At the r2SCAN level, La2Ir2Ga [Immm] shows a 44 component of the elastic stiffness tensor in Voigt notation of 13.6 GPa, a 55 component of the elastic stiffness tensor in Voigt notation of 20.5 GPa and a 66 component of the elastic stiffness tensor in Voigt notation of 31.2 GPa.
According to r2SCAN, alpha-CaAlF5 [C2/c] has a 11 component of the elastic stiffness tensor in Voigt notation of 203 GPa, a 12 component of the elastic stiffness tensor in Voigt notation of 25.4 GPa, a 13 component of the elastic stiffness tensor in Voigt notation of 64.4 GPa, a 22 component of the elastic stiffness tensor in Voigt notation of 153 GPa, a 23 component of the elastic stiffness tensor in Voigt notation of 55.0 GPa and a 33 component of the elastic stiffness tensor in Voigt notation of 132 GPa.
According to r2SCAN+rVV10, monoclinic potassium iron selenide K₃FeSe₃ [P2₁/c] has a 44 component of the elastic stiffness tensor in Voigt notation of 8.5 GPa, a 55 component of the elastic stiffness tensor in Voigt notation of 10.5 GPa, a 66 component of the elastic stiffness tensor in Voigt notation of 8.2 GPa, a 15 component of the elastic stiffness tensor in Voigt notation of 4.2 GPa, a 25 component of the elastic stiffness tensor in Voigt notation of -0.5 GPa and a 35 component of the elastic stiffness tensor in Voigt notation of 3.4 GPa.
At the r2SCAN level, orthorhombic intermetallic Ba₂PtSn₃ [Pmm2] shows a 11 component of the elastic stiffness tensor in Voigt notation of 75.1 GPa, a 12 component of the elastic stiffness tensor in Voigt notation of 18.9 GPa, a 13 component of the elastic stiffness tensor in Voigt notation of 54.3 GPa, a 22 component of the elastic stiffness tensor in Voigt notation of 58.8 GPa, a 23 component of the elastic stiffness tensor in Voigt notation of 16.7 GPa and a 33 component of the elastic stiffness tensor in Voigt notation of 98.0 GPa.
At the r2SCAN level, monoclinic intermetallic La₃Mg₇Cu₄ [C2/m] shows a 44 component of the elastic stiffness tensor in Voigt notation of 24.4 GPa, a 55 component of the elastic stiffness tensor in Voigt notation of 8.6 GPa, a 66 component of the elastic stiffness tensor in Voigt notation of 12.4 GPa, a 15 component of the elastic stiffness tensor in Voigt notation of -6.3 GPa, a 25 component of the elastic stiffness tensor in Voigt notation of -2.6 GPa and a 35 component of the elastic stiffness tensor in Voigt notation of 3.9 GPa.
According to r2SCAN, orthorhombic calcium niobium sulfide CaNb₂S₄ [Pbcm] has a 44 component of the elastic stiffness tensor in Voigt notation of 25.3 GPa, a 55 component of the elastic stiffness tensor in Voigt notation of 61.5 GPa and a 66 component of the elastic stiffness tensor in Voigt notation of 39.1 GPa.
According to r2SCAN, La3Ga4Sn2 [C2/m] has a 44 component of the elastic stiffness tensor in Voigt notation of 38.4 GPa, a 55 component of the elastic stiffness tensor in Voigt notation of 35.2 GPa, a 66 component of the elastic stiffness tensor in Voigt notation of 71.2 GPa, a 15 component of the elastic stiffness tensor in Voigt notation of -8.6 GPa, a 25 component of the elastic stiffness tensor in Voigt notation of -1.1 GPa and a 35 component of the elastic stiffness tensor in Voigt notation of -18.4 GPa.
At the r2SCAN+rVV10 and r2SCAN level, tetragonal silver gallium tin selenide AgGaSnSe₄ [I4̄] shows a 11 component of the elastic stiffness tensor in Voigt notation of 47.5 GPa, a 12 component of the elastic stiffness tensor in Voigt notation of 21.2 GPa, a 13 component of the elastic stiffness tensor in Voigt notation of 32.4 GPa, a 33 component of the elastic stiffness tensor in Voigt notation of 51.5 GPa, a 44 component of the elastic stiffness tensor in Voigt notation of 24.4 GPa and a 66 component of the elastic stiffness tensor in Voigt notation of 19.0 GPa.
At the r2SCAN level, hexagonal strontium platinum boride SrPt₂B [P6₂22] shows a 11 component of the elastic stiffness tensor in Voigt notation of 178 GPa, a 12 component of the elastic stiffness tensor in Voigt notation of 86.4 GPa, a 13 component of the elastic stiffness tensor in Voigt notation of 104 GPa, a 33 component of the elastic stiffness tensor in Voigt notation of 167 GPa and a 44 component of the elastic stiffness tensor in Voigt notation of 43.7 GPa.
At the r2SCAN level, MnAs4 [C2/m] shows a 44 component of the elastic stiffness tensor in Voigt notation of 25.5 GPa, a 55 component of the elastic stiffness tensor in Voigt notation of 29.8 GPa, a 66 component of the elastic stiffness tensor in Voigt notation of 29.0 GPa, a 15 component of the elastic stiffness tensor in Voigt notation of -22.0 GPa, a 25 component of the elastic stiffness tensor in Voigt notation of -12.2 GPa and a 35 component of the elastic stiffness tensor in Voigt notation of -13.6 GPa.
At the r2SCAN+rVV10 level, beta-BiCsS₂ shows a 46 component of the elastic stiffness tensor in Voigt notation of 1.4 GPa.
According to r2SCAN, Sr11Mg2Si10 [C2/m] has a 11 component of the elastic stiffness tensor in Voigt notation of 81.4 GPa, a 12 component of the elastic stiffness tensor in Voigt notation of 22.6 GPa, a 13 component of the elastic stiffness tensor in Voigt notation of 24.7 GPa, a 22 component of the elastic stiffness tensor in Voigt notation of 89.5 GPa, a 23 component of the elastic stiffness tensor in Voigt notation of 22.4 GPa and a 33 component of the elastic stiffness tensor in Voigt notation of 84.0 GPa.
According to r2SCAN+U, trigonal barium cobalt tin oxide Ba₃CoSn₂O₉ [P3̄m1] has a 11 component of the elastic stiffness tensor in Voigt notation of 280 GPa, a 12 component of the elastic stiffness tensor in Voigt notation of 97.6 GPa, a 13 component of the elastic stiffness tensor in Voigt notation of 85.0 GPa, a 33 component of the elastic stiffness tensor in Voigt notation of 291 GPa, a 44 component of the elastic stiffness tensor in Voigt notation of 79.1 GPa and a 14 component of the elastic stiffness tensor in Voigt notation of 16.6 GPa.
According to r2SCAN+U, monoclinic MgMnO₇P₂ [C2] has a 11 component of the elastic stiffness tensor in Voigt notation of 231 GPa, a 12 component of the elastic stiffness tensor in Voigt notation of 58.6 GPa, a 13 component of the elastic stiffness tensor in Voigt notation of 87.3 GPa, a 22 component of the elastic stiffness tensor in Voigt notation of 203 GPa, a 23 component of the elastic stiffness tensor in Voigt notation of 108 GPa and a 33 component of the elastic stiffness tensor in Voigt notation of 208 GPa.
According to r2SCAN+rVV10, rhombohedral bismuth(III) sulfide (Bi₂S₃) [R3̄m] has a 11 component of the elastic stiffness tensor in Voigt notation of 95.8 GPa, a 12 component of the elastic stiffness tensor in Voigt notation of 28.5 GPa, a 13 component of the elastic stiffness tensor in Voigt notation of 18.9 GPa, a 33 component of the elastic stiffness tensor in Voigt notation of 35.3 GPa, a 44 component of the elastic stiffness tensor in Voigt notation of 17.0 GPa and a 14 component of the elastic stiffness tensor in Voigt notation of -8.7 GPa.
At the r2SCAN+U level, monoclinic calcium yttrium vanadium oxide CaYV₂O₆ [Pc] shows a 46 component of the elastic stiffness tensor in Voigt notation of 0.5 GPa.